compound & symmetry & method & refractive index n at 30° from [100] (λ = 589 nm) & refractive index along the b axis at 589 nm & refractive index at 589 nm at 59° to the c axis \\
\hline
FeTlSe$_2$ & C2/m & r2SCAN+rVV10 shifted to the HSE06 gap & 3.75 & 4.09 & 4.11 \\